DFT results

r²SCAN+rVV10 gives Br$_5$GeIn$_2$Li (space group No. 36) an electrons per atom (filled shells, Br 4p) of 5.4 and a band centre from the valence band top (filled shells, Br 4p) of -2.79 eV. DFT (r2SCAN) predicts that Au$_4$NbTi (space group No. 123) has a plasma frequency of 6.29 eV, a rms Fermi velocity of 6.30 ×10⁵ m/s, a resistivity times mean free path of 8.64 ×10⁻¹⁶ Ω m², a lowest plasma frequency of 5.04 eV, a highest plasma frequency of 6.83 eV and a resistivity times mean free path along best axis of 7.47 ×10⁻¹⁶ Ω m². DFT (r2SCAN) gives NbV$_6$W$_5$ (space group No. 71) a reflectance (450 nm) of 56 %, a reflectance (550 nm) of 56 %, a reflectance (633 nm) of 55 % and a reflectance (650 nm) of 55 %. r²SCAN + SOC gives Al$_4$FeNi$_2$ (space group No. 166) an orbital moments (spins along a, Ni) of 0.001 μB and an orbital moments (spins along [0.50 1 0.26], Ni) of 0.002 μB. r²SCAN+rVV10 gives manganese silicon telluride (Mn$_3$Si$_2$Te$_6$) (space group No. 163) an energy above hull of 30 meV/atom, a cohesive energy of 3.51 eV/atom, a density of 5.40 g/cm³ and a formation energy with spin-orbit coupling of -0.316 eV/atom. r²SCAN+rVV10 with HSE06 band edges gives interstitial H in WMoSe4 (space group Cmm2) (remark: further charges may be stable) a zero phonon line (hole capture at charge 0) of 1.02 eV, a relaxation energy (hole capture at charge 0) of 0.14 eV, a mean phonon energy (hole capture at charge 0) of 37 meV, a lower bound on the Huang Rhys factor (hole capture at charge 0) of 3.7, a classical barrier to nonradiative capture (hole capture at charge 0) of 1.39 eV and an emission peak if radiative (hole capture at charge 0) of 0.88 eV. r²SCAN+rVV10 predicts that the (100) surface of GdScO3 (space group Pnma) has a surface energy of 1.59 J/m2. r²SCAN with HSE06 band edges gives a native oxygen interstitial in Bi$_2$MgO$_4$ (space group No. 12) a transition level above valence band (+4/+3) of 0.46 eV, a transition level below conduction band (+4/+3) of 2.76 eV, a transition level above valence band (+3/+2) of 0.51 eV, a transition level below conduction band (+3/+2) of 2.72 eV, a transition level above valence band (+2/0) of 1.02 eV and a transition level below conduction band (+2/0) of 2.21 eV.